crystal & space group & theory & result \\
\hline
WMo$_2$VO$_8$ & #10 & PET-MAD-S 1.6 (machine-learned potential) & volume of the conventional unit cell (Z = 1) 127.5 Å³ \\
La3BiS3 & C2/m & PBEsol & volume of the conventional unit cell 921.9 Å³; number of atoms in the cell 28 \\